| crystal | symmetry | system | functional | result |
|---|---|---|---|---|
| Sr2La3CuFe4O15 | R-3m | - | r²SCAN+U | total magnetic moment per atom 0.6 μB per atom |
| YRh3Si2 | P6/mmm | holes | HSE06 with spin–orbit coupling | largest ratio of power factor to scattering time at 300 K 0.027 ×10¹⁰ W/(m K² s) |
| BaSrZrS4 | I4mm | - | r²SCAN+rVV10 | in-plane (ab) electron effective mass 0.19 m_e |
| Cs2Au4Cd5 | Fmmm | - | r²SCAN | modulus of rigidity (G) 9 GPa; Young's modulus E 26 GPa |
| CaIrF6 | R-3 | - | r²SCAN and HSE06 | centre of the most intense infrared absorption band 547 cm^-1; band strength A of the most intense IR absorption 1023 km/mol; sum of infrared (IR) band intensities 2230 km/mol; ωLO,max 652 cm^-1 |
| Sn2AsP | Amm2 | - | r²SCAN | average volume of tin atoms by Bader partitioning 21.9 Å3; average volume of arsenic atoms by Bader partitioning 25.8 Å3; average volume of phosphorus atoms by Bader partitioning 25.1 Å3 |
| CrMnFe | P-3m1 | - | r²SCAN | electric field gradient (EFG) Vzz at chromium nuclei -1.21 ×10²¹ V/m²; EFG asymmetry parameter η at the Cr site 0.00; abs(CQ) for Cr 4.38 MHz; highest pure quadrupole resonance frequency of chromium 2.19 MHz; electric field gradient (EFG) Vzz at manganese nuclei -1.27 ×10²¹ V/m²; EFG asymmetry parameter η at the Mn site 0.00 |
| Ba2CuReO6 | R-3m | - | r²SCAN | in-plane (ab) electron effective mass 1.5 m_e; electron effective mass along c 3.4 m_e |
| Y2PtGeSi | C2/m | - | r²SCAN | number of electrons in occupied 4p states per Ge atom 3.1; occupied Ge 4p band centre relative to EF -2.83 eV; number of electrons in occupied 3p states per Si atom 3.0; occupied Si 3p band centre relative to EF -3.54 eV |
| C13H11NO4 | P-1 | - | r²SCAN+rVV10 | number of electrons in occupied 2p states per N atom 3.6; N 2p-band center vs. VBM (occupied states) -3.77 eV |
| MgRhGa | I4mm | - | r²SCAN | nearest-neighbour bond length d(Rh–Ga) 2.55 Å; nearest-neighbour bond length d(Mg–Rh) 2.75 Å |
| SrPtZn2Ga | Imm2 | - | r²SCAN | imaginary part of the interband dielectric function at 0.5 eV 78; imaginary part of the interband dielectric function at 0.75 eV 51; imaginary part of the interband dielectric function at 1 eV 36; imaginary part of the interband dielectric function at 1.25 eV 24; imaginary part of the interband dielectric function at 1.5 eV 18; imaginary part of the interband dielectric function at 2 eV 12 |